Calculations on the point defect V_In in InGaZnO₄ [P2/m] (modeled as an ordered alloy) with r2SCAN meta-GGA yield a metastable (-2/-1) charge transition level above the VBM of 0.43 eV.

Calculations on Hf on Ga's site next to S on O's site in beta-Ga2O3 [C2/m] with r2SCAN meta-GGA yield a metastable (+3/+4) charge transition level above the VBM of -0.36 eV, a metastable (+2/+3) charge transition level above the VBM of 0.73 eV and a metastable (+1/+2) charge transition level above the VBM of 0.04 eV.

With HSE06 hybrid DFT, we obtain for the La_Zr–Al_Zr pair in HfZrO₄ [Pc] (modeled as an ordered alloy) (remark: the host may rearrange around Al_Zr–La_Zr(0)) a metastable (-1/0) charge transition level above the VBM of 1.88 eV and a metastable (-1/0) charge transition level below the CBM of 3.70 eV.

Calculations on the N_O–Lu_Hf pair in monoclinic HfO₂ [P2₁/c] with r2SCAN meta-GGA yield a metastable (-1/0) charge transition level above the VBM of 1.11 eV and a metastable (-2/-1) charge transition level above the VBM of 1.18 eV.

With HSE06 hybrid DFT, we obtain for the Sb_Sn–N_O pair in tetragonal rutile SnO₂ a metastable (+4/+5) charge transition level above the VBM of 0.67 eV, a metastable (+4/+5) charge transition level below the CBM of 2.17 eV, a metastable (+3/+4) charge transition level above the VBM of 0.27 eV, a metastable (+3/+4) charge transition level below the CBM of 2.57 eV, a metastable (+2/+3) charge transition level above the VBM of 0.86 eV and a metastable (+2/+3) charge transition level below the CBM of 1.98 eV.

With HSE06 hybrid DFT, we obtain for Al on Zn's site next to Al on Zn's site in zinc-blende ZnS [F-43m] a metastable (+1/+2) charge transition level above the VBM of 3.24 eV, a metastable (+1/+2) charge transition level below the CBM of 0.13 eV, a metastable (0/+1) charge transition level above the VBM of 2.79 eV and a metastable (0/+1) charge transition level below the CBM of 0.58 eV.

With HSE06 hybrid DFT, we obtain for C on O's site next to C on O's site in alpha-Al2O3 [R-3c] (remark: C_O–C_O(+4) may not be converged; the host may rearrange around C_O–C_O(+4); a level of C_O–C_O may be missing) a metastable (+4/+5) charge transition level above the VBM of 0.19 eV, a metastable (+4/+5) charge transition level below the CBM of 7.92 eV, a metastable (+3/+4) charge transition level above the VBM of 2.42 eV and a metastable (+3/+4) charge transition level below the CBM of 5.69 eV.

Calculations on the Sn_Zn–Sn_Zn pair in wurtzite ZnO [P6₃mc] with PBE0 yield a metastable (+2/+3) charge transition level above the VBM of 1.86 eV.